Simulation summary

| Crystal | Space group | Functional | Theoretical density [g/cc] | Energy relative to competing phases [meV per atom] | Atomisation energy per atom [eV atom⁻¹] | Electronic DOS g(E_F) [per eV per atom] |
|---|---|---|---|---|---|---|
| ThBiPo | I4/mmm | r2SCAN+rVV10 | 11.09 | 21 | 4.66 | 0.40 |